Computed values

Q: What does MACE-MPA-0 (machine-learned potential) give for cubic RhSn2 [Fm-3m]?
A: The cell volume V is 260.4 Å³ and the number of formula units Z is 4.

Task: estimate the DFT-r2SCAN result for tetragonal Fe2Co3 [I4/mmm].
Answer: unit-cell volume (10 atoms) 113.0 Å³

Q: What does optB88-vdW give for rhombohedral InGaSSe [R3m]?
A: The volume of the unit cell (hexagonal axes) is 316.5 Å³ and the number of formula units Z is 3.

Task: estimate the r2SCAN+rVV10 result for orthorhombic La2ZnS4 [Pnma].
Answer: unit cell volume (28 atoms) 761.9 Å³

Q: What does PET-OMat-S (machine-learned potential) give for orthorhombic Ag5AuSn2 [Amm2]?
A: The volume of the conventional unit cell is 319.5 Å³ and the number of formula units Z is 2.

Q: What does r2SCAN+rVV10 give for orthorhombic Ni3AgAs3 [Pmmn]?
A: The unit cell volume is 819.8 Å³ and the number of atoms in the cell is 56.

Q: What does DFT-PBEsol give for monoclinic Mn2Au4Cu3 [C2/m]?
A: The unit cell volume (Z = 2) is 260.2 Å³.

Task: estimate the r2SCAN+rVV10 result for Ca2Sc2O5 [P-3m1].
Answer: unit cell volume (27 atoms) 331.3 Å³